With r²SCAN+rVV10 with HSE06 band edges, we obtain for orthorhombic RuB<sub>2</sub>(110) on a tetragonal K<sub>2</sub>MgH<sub>4</sub>(001) substrate (remark: this method failed a lab check: a barrier's change between two metals on one substrate) an electron barrier of 3.97 eV and a hole barrier of 0.637 eV.

Calculations on a TiSi<sub>2</sub> contact on InAlP<sub>2</sub>(110) with r²SCAN with HSE06 band edges (remark: this method failed a lab check: a barrier's change between two contacts on one III–V crystal; this method failed a lab check: a barrier's change between two nitrides or other such compounds on Si or Ge) yield an electron barrier of 0.961 eV and a hole barrier of 1.27 eV.

Calculations on a ZrN contact on β-Ga<sub>2</sub>O<sub>3</sub>(100) with r²SCAN with HSE06 band edges (remark: this method failed its lab check) yield an electron barrier of 0.14 eV and a hole barrier of 4.04 eV.

Calculations on KBr(110) with a Pt(111) overlayer with r²SCAN+rVV10 with HSE06 band edges yield an electron barrier of 2.95 eV.

With r²SCAN+rVV10 with HSE06 band edges, we obtain for hexagonal WC(10-10) on a hexagonal BeO(11-20) substrate (remark: this method failed a lab check: a barrier's change between two metals on one substrate) an electron barrier of 5.00 eV and a hole barrier of 4.60 eV.

Calculations on Sr-terminated SrHfO<sub>3</sub>(010) with a Pd(111) overlayer with r²SCAN+rVV10 with HSE06 band edges yield an electron barrier of 3.14 eV.

With r²SCAN with HSE06 band edges, we obtain for TiH2 on AlGaN2(0001) (remark: this method failed its lab check) an electron barrier of 1.65 eV and a hole barrier of 2.54 eV.

With r²SCAN+rVV10 with HSE06 band edges, we obtain for C15 ZrW<sub>2</sub>(110) on an orthorhombic AlGaN<sub>2</sub>(100) [wurtzite (11-20)] substrate (remark: this method failed a lab check: a barrier's change between two metals on one substrate) an electron barrier of 1.52 eV and a hole barrier of 2.87 eV.

Calculations on a TiRh<sub>3</sub> contact on AlGaN<sub>2</sub>(0001) with r²SCAN with HSE06 band edges (remark: this method failed its lab check) yield an electron barrier of 2.31 eV and a hole barrier of 1.87 eV.

Calculations on a ScIr contact on SiGe(001) with r²SCAN with HSE06 band edges (remark: this method failed its lab check) yield an electron barrier of 0.41 eV and a hole barrier of 0.62 eV.

With r²SCAN+rVV10 with HSE06 band edges, we obtain for Heusler Co<sub>2</sub>MnGe(100) on a tetragonal LaCuOSe(102) substrate (remark: this method failed a lab check: a barrier's change between two metals on one substrate) an electron barrier of 1.48 eV and a hole barrier of 1.14 eV.

With r²SCAN+rVV10 with HSE06 band edges, we obtain for monolayer antimonene on Cu(111) (remark: this method failed a lab check: a barrier's change between two contacts, against spectra) an electron barrier of 0.668 eV and a hole barrier of 0.801 eV.

Calculations on Cmcm ScGe2(010) on I4/mmm Sr3Ti2O7(001), fit 2 with r²SCAN+rVV10 with HSE06 band edges (remark: this method failed a lab check: a barrier's change between two metals on one substrate) yield an electron barrier of -0.0323 eV and a hole barrier of 3.48 eV.

With r²SCAN+rVV10 with HSE06 band edges, we obtain for cubic Ir(110) on a cubic ZnS(110) substrate (remark: this method failed a lab check: a barrier's change between two metals on one substrate) an electron barrier of 1.30 eV and a hole barrier of 2.10 eV.

With r²SCAN+rVV10 with HSE06 band edges, we obtain for hexagonal Zr(10-11) on a cubic BAs(110) substrate (remark: this method failed a lab check: a barrier's change between two metals on one substrate) an electron barrier of 1.04 eV and a hole barrier of 0.713 eV.

Calculations on tetragonal Zr<sub>3</sub>Te(110) on a pyroxene-type BiGaO<sub>3</sub>(001) substrate with r²SCAN+rVV10 with HSE06 band edges (remark: this method failed a lab check: a barrier's change between two metals on one substrate) yield an electron barrier of 0.981 eV and a hole barrier of 1.96 eV.